First-principles data

PET-OMat (a learned potential that was trained on PBE), at its own relaxed structure and not DFT's predicts that tetragonal LaC₂ has a conventional cell volume (Z = 2) of 102.6 Å³.